DFT results

Q: What does r2SCAN + spin-orbit coupling give for valence-band holes in mercury phosphide HgP₂ [Pna2₁]?
A: The Seebeck coefficient S at T = 900 K and doping concentration 1e+18 cm⁻³ is 729 uV/K, the Seebeck coefficient S at T = 900 K and doping concentration 1e+19 cm⁻³ is 533 uV/K, the Seebeck coefficient S at T = 900 K and doping concentration 1e+20 cm⁻³ is 339 uV/K and the Seebeck coefficient S at T = 900 K and doping concentration 1e+21 cm⁻³ is 168 uV/K.